Compound & Space group & Method & Result \\
\hline
Li2LaTa2O7 & I4/mmm & r²SCAN & unit cell volume (Z = 2) 287.5 Å³ \\
BiIn2Te3 & P-3m1 & MACE-MPA-0 (machine-learned potential) & unit cell volume (6 atoms) 202.0 Å³ \\
F6NiRe & P-1 & r2SCAN+U+rVV10 & unit cell volume (Z = 1) 105.9 Å³; volume per atom 13.24 Å³ \\
AlCaIO6 & P-31c & r²SCAN & unit cell volume (18 atoms) 219.2 Å³; volume per atom 12.18 Å³ \\